First-principles data

At the r2SCAN level, rhombohedral CaMg2Pd2Ge2 (R-3m) shows an absorption of a small sphere in water (400 to 700 nm) of 24 μm²/μm³ and an absorption of a small sphere in water (700 to 1350 nm) of 5.4 μm²/μm³.
At the r2SCAN level, monoclinic Pd2Pt5Cu2 (C2/m) shows an absorption of a small sphere in water (400 to 700 nm) of 14 μm²/μm³ and an absorption of a small sphere in water (700 to 1350 nm) of 2.5 μm²/μm³.
At the r2SCAN level, tetragonal Mg6NiRh2 (P42/mnm) shows an absorption of a small sphere in water (400 to 700 nm) of 22 μm²/μm³ and an absorption of a small sphere in water (700 to 1350 nm) of 6.1 μm²/μm³.
According to r2SCAN, trigonal Sc4Ag3Au2 (P-3m1) has an absorption of a small sphere in water (400 to 700 nm) of 25 μm²/μm³ and an absorption of a small sphere in water (700 to 1350 nm) of 5.9 μm²/μm³.